First-principles data

Q: What does r2SCAN give for SrNi2Al9 (P6/mmm)?
A: The interband ε2 (3 eV) is 18 and the interband ε2 (5 eV) is 5.6.

Task: estimate the r2SCAN result for monoclinic Zn₅Ni₂Sr₅ (C2/m).
Answer: interband ε2 (3 eV) 6.0 and interband ε2 (5 eV) 2.6